DFT results

CsLiBa2I6 (space group R3)
functional: r2SCAN+rVV10
cell volume (hexagonal axes): 1466 Å³
number of formula units Z: 3

Ba2CdNpS5 (space group Cmc21)
functional: r2SCAN+rVV10
cell volume (Z = 4): 956.9 Å³
volume per atom: 26.58 Å³

monoclinic HfTi2VSe8 (space group No. 3)
functional: PBE
cell volume (12 atoms): 295.5 Å³

rhombohedral Ag3Cu4 (space group No. 166)
functional: r²SCAN
cell volume (hexagonal axes): 296.9 Å³
number of formula units Z: 3
volume per atom: 14.14 Å³

W6ZnSi (space group Pm-3)
functional: r²SCAN
cell volume: 119.9 Å³
number of atoms in the cell: 8

NaCl-type stannous sulfide
functional: MACE-MPA-0 (machine-learned potential)
cell volume: 201.1 Å³
number of formula units Z: 4

tetragonal yttrium oxide chloride (space group No. 129)
functional: PBEsol
cell volume (6 atoms): 98.13 Å³

monoclinic La2RhCu (space group No. 11)
functional: r²SCAN
cell volume (8 atoms): 194.8 Å³

orthorhombic NbRhAs2 (space group No. 62)
functional: MACE-MPA-0 (machine-learned potential)
cell volume: 260.2 Å³
number of formula units Z: 4

trigonal palladium(II) metaarsenate (space group No. 162)
functional: PET-OMat-S (machine-learned potential)
cell volume: 99.95 Å³
number of atoms in the cell: 9

Y4Pt6ZnPdCd4 (space group Cm)
functional: PBEsol
cell volume: 625.6 Å³
number of atoms in the cell: 32
volume per atom: 19.55 Å³

tetragonal CaMgLa4Zn6 (space group No. 139)
functional: r²SCAN
cell volume: 592.5 Å³
number of formula units Z: 2
volume per atom: 24.69 Å³

monoclinic CsK2In2I5 (space group No. 12)
functional: N12
cell volume (20 atoms): 933.3 Å³

monoclinic Cu2GeS3 (space group Cc)
functional: PET-MAD-S 1.6 (machine-learned potential)
cell volume (24 atoms): 438.9 Å³

orthorhombic Nb3WMo3 (space group No. 42)
functional: PBEsol
cell volume (28 atoms): 454.1 Å³
volume per atom: 16.22 Å³

monoclinic SnSiGe2Se8 (space group No. 5)
functional: BEEF-vdW
cell volume: 733.2 Å³
number of formula units Z: 2